DFT results

Formula & Symmetry & Theory & Result \\
\hline
tetragonal Fe$_{3}$Lu$_{2}$Si$_{5}$ & #128 & r2SCAN meta-GGA & Lu 5d PDOS at E$_{F}$ (states/eV/Lu atom) 0.27; Lu 4f PDOS at E$_{F}$ (states/eV/Lu atom) 0.004; Fe 3d PDOS at E$_{F}$ (states/eV/Fe atom) 0.66; Si 3p PDOS at E$_{F}$ (states/eV/Si atom) 0.11 \\
orthorhombic AuNa$_{4}$Sn & #69 & r2SCAN meta-GGA & Au 5d PDOS at E$_{F}$ (states/eV/Au atom) 0.043; Sn 5s PDOS at E$_{F}$ (states/eV/Sn atom) 0.054; Sn 5p PDOS at E$_{F}$ (states/eV/Sn atom) 1.14 \\
Nd2CoGe2 & C2/m & r2SCAN meta-GGA & Nd 5d PDOS at E$_{F}$ (states/eV/Nd atom) 0.52; Co 3d PDOS at E$_{F}$ (states/eV/Co atom) 0.82; Ge 4s PDOS at E$_{F}$ (states/eV/Ge atom) 0.016; Ge 4p PDOS at E$_{F}$ (states/eV/Ge atom) 0.20 \\
tetragonal Au$_{4}$CoZn$_{5}$ & #123 & r2SCAN meta-GGA & Co 3d PDOS at E$_{F}$ (states/eV/Co atom) 0.35; Au 5d PDOS at E$_{F}$ (states/eV/Au atom) 0.047; Zn 3d PDOS at E$_{F}$ (states/eV/Zn atom) 0.005 \\
MnAu5Zn4 & P4/mmm & r2SCAN meta-GGA & Mn 3d PDOS at E$_{F}$ (states/eV/Mn atom) 0.39; Au 5d PDOS at E$_{F}$ (states/eV/Au atom) 0.059; Zn 3d PDOS at E$_{F}$ (states/eV/Zn atom) 0.005 \\
trigonal CrMgO$_{6}$Te & #163 & r2SCAN meta-GGA & Cr 3d PDOS at E$_{F}$ (states/eV/Cr atom) 0.91; Te 5s PDOS at E$_{F}$ (states/eV/Te atom) 0.005; Te 5p PDOS at E$_{F}$ (states/eV/Te atom) 0.010; O 2p PDOS at E$_{F}$ (states/eV/O atom) 0.22 \\
Y5Ga2Te & I4/mcm & r2SCAN meta-GGA & Y 4d PDOS at E$_{F}$ (states/eV/Y atom) 0.91; Ga 4s PDOS at E$_{F}$ (states/eV/Ga atom) 0.011; Ga 4p PDOS at E$_{F}$ (states/eV/Ga atom) 0.22; Te 5s PDOS at E$_{F}$ (states/eV/Te atom) 0.020; Te 5p PDOS at E$_{F}$ (states/eV/Te atom) 0.049 \\
Ag2NiPO4 & Pmn21 & r²SCAN+U & Ag 4d PDOS at E$_{F}$ (states/eV/Ag atom) 0.029; Ni 3d PDOS at E$_{F}$ (states/eV/Ni atom) 0.027; P 3p PDOS at E$_{F}$ (states/eV/P atom) 0.004; O 2p PDOS at E$_{F}$ (states/eV/O atom) 0.029 \\
monoclinic Bi$_{6}$IrRh & #12 & r²SCAN+rVV10 & Rh 4d PDOS at E$_{F}$ (states/eV/Rh atom) 0.020; Ir 5d PDOS at E$_{F}$ (states/eV/Ir atom) 0.024; Bi 6s PDOS at E$_{F}$ (states/eV/Bi atom) 0.002; Bi 6p PDOS at E$_{F}$ (states/eV/Bi atom) 0.051 \\
orthorhombic FeSi$_{2}$Ti & #71 & r2SCAN meta-GGA & Ti 3d PDOS at E$_{F}$ (states/eV/Ti atom) 0.73; Fe 3d PDOS at E$_{F}$ (states/eV/Fe atom) 0.67; Si 3p PDOS at E$_{F}$ (states/eV/Si atom) 0.10 \\
monoclinic HfOZr$_{4}$ & #15 & r2SCAN meta-GGA & Hf 5d PDOS at E$_{F}$ (states/eV/Hf atom) 0.54; Zr 4d PDOS at E$_{F}$ (states/eV/Zr atom) 0.52; O 2p PDOS at E$_{F}$ (states/eV/O atom) 0.024 \\
La2RuAuIn & P21/m & r2SCAN meta-GGA & La 5d PDOS at E$_{F}$ (states/eV/La atom) 0.52; La 4f PDOS at E$_{F}$ (states/eV/La atom) 0.065; Ru 4d PDOS at E$_{F}$ (states/eV/Ru atom) 0.46; Au 5d PDOS at E$_{F}$ (states/eV/Au atom) 0.045; In 5s PDOS at E$_{F}$ (states/eV/In atom) 0.063; In 5p PDOS at E$_{F}$ (states/eV/In atom) 0.48 \\
tetragonal AlFe$_{2}$ & #139 & r2SCAN meta-GGA & Fe 3d PDOS at E$_{F}$ (states/eV/Fe atom) 0.42; Al 3p PDOS at E$_{F}$ (states/eV/Al atom) 0.20 \\
tetragonal Au$_{5}$Cs$_{8}$I & #82 & r2SCAN meta-GGA & Au 5d PDOS at E$_{F}$ (states/eV/Au atom) 0.009; I 5p PDOS at E$_{F}$ (states/eV/I atom) 0.12 \\
monoclinic Al$_{12}$Co$_{4}$Cu & #12 & r2SCAN meta-GGA & Co 3d PDOS at E$_{F}$ (states/eV/Co atom) 0.44; Cu 3d PDOS at E$_{F}$ (states/eV/Cu atom) 0.052; Al 3p PDOS at E$_{F}$ (states/eV/Al atom) 0.13 \\
tetragonal In$_{2}$Pt$_{9}$Sc & #123 & r2SCAN meta-GGA & Sc 3d PDOS at E$_{F}$ (states/eV/Sc atom) 0.20; Pt 5d PDOS at E$_{F}$ (states/eV/Pt atom) 0.82; In 5s PDOS at E$_{F}$ (states/eV/In atom) 0.10; In 5p PDOS at E$_{F}$ (states/eV/In atom) 0.085 \\
PuNi3-type Ir$_{3}$Y & - & r2SCAN meta-GGA & Y 4d PDOS at E$_{F}$ (states/eV/Y atom) 0.36; Ir 5d PDOS at E$_{F}$ (states/eV/Ir atom) 0.99 \\
cubic CoGaNiTi & #216 & r2SCAN meta-GGA & Ti 3d PDOS at E$_{F}$ (states/eV/Ti atom) 0.43; Co 3d PDOS at E$_{F}$ (states/eV/Co atom) 0.10; Ni 3d PDOS at E$_{F}$ (states/eV/Ni atom) 0.13; Ga 4s PDOS at E$_{F}$ (states/eV/Ga atom) 0.005; Ga 4p PDOS at E$_{F}$ (states/eV/Ga atom) 0.10 \\
tetragonal GaNiRuV & #119 & r2SCAN meta-GGA & V 3d PDOS at E$_{F}$ (states/eV/V atom) 0.69; Ni 3d PDOS at E$_{F}$ (states/eV/Ni atom) 0.41; Ru 4d PDOS at E$_{F}$ (states/eV/Ru atom) 0.16; Ga 4s PDOS at E$_{F}$ (states/eV/Ga atom) 0.003; Ga 4p PDOS at E$_{F}$ (states/eV/Ga atom) 0.10 \\
tetragonal CoLaP$_{2}$ & #129 & r2SCAN meta-GGA & La 5d PDOS at E$_{F}$ (states/eV/La atom) 0.36; La 4f PDOS at E$_{F}$ (states/eV/La atom) 0.072; Co 3d PDOS at E$_{F}$ (states/eV/Co atom) 0.63; P 3p PDOS at E$_{F}$ (states/eV/P atom) 0.19 \\
Sn4Sb2TeSe & Fmm2 & r²SCAN+rVV10 & Sn 5s PDOS at E$_{F}$ (states/eV/Sn atom) 0.16; Sn 5p PDOS at E$_{F}$ (states/eV/Sn atom) 0.27; Sb 5s PDOS at E$_{F}$ (states/eV/Sb atom) 0.044; Sb 5p PDOS at E$_{F}$ (states/eV/Sb atom) 0.57; Te 5s PDOS at E$_{F}$ (states/eV/Te atom) 0.029; Te 5p PDOS at E$_{F}$ (states/eV/Te atom) 0.27 \\
tetragonal Ag$_{2}$Ca$_{2}$Sc & #127 & r2SCAN meta-GGA & Ca 3d PDOS at E$_{F}$ (states/eV/Ca atom) 0.34; Sc 3d PDOS at E$_{F}$ (states/eV/Sc atom) 1.21; Ag 4d PDOS at E$_{F}$ (states/eV/Ag atom) 0.026 \\
Ca3IrAl3Ge2 & P-62m & r2SCAN meta-GGA & Ca 3d PDOS at E$_{F}$ (states/eV/Ca atom) 0.53; Ir 5d PDOS at E$_{F}$ (states/eV/Ir atom) 0.55; Al 3p PDOS at E$_{F}$ (states/eV/Al atom) 0.74; Ge 4s PDOS at E$_{F}$ (states/eV/Ge atom) 0.023; Ge 4p PDOS at E$_{F}$ (states/eV/Ge atom) 0.58 \\
tetragonal La$_{2}$OSi$_{2}$Y$_{2}$ & #139 & r2SCAN meta-GGA & La 5d PDOS at E$_{F}$ (states/eV/La atom) 0.56; La 4f PDOS at E$_{F}$ (states/eV/La atom) 0.081; Y 4d PDOS at E$_{F}$ (states/eV/Y atom) 0.62; Si 3p PDOS at E$_{F}$ (states/eV/Si atom) 0.13; O 2p PDOS at E$_{F}$ (states/eV/O atom) 0.028 \\